formula & space group & functional & result \\
\hline
GdScBr$_6$ & C2 & r²SCAN+rVV10 & energy above hull 19 meV/atom; cohesive energy 4.19 eV/atom; density 4.33 g/cm³ \\
Na$_3$Cr$_3$TiSe$_8$ & R$\bar{3}$m & r²SCAN & magnetisation 0.32 T \\
Nb4CoAs & P4/mcc & r²SCAN & plasma frequency 1.88 eV; rms Fermi velocity 2.19 ×10⁵ m/s; resistivity times mean free path 33.5 ×10⁻¹⁶ Ω m²; lowest plasma frequency 1.84 eV; highest plasma frequency 1.96 eV; resistivity times mean free path along best axis 31.9 ×10⁻¹⁶ Ω m² \\
LiU$_3$O$_8$ & Amm2 & r²SCAN+U & volume 14.3 Å³ per atom \\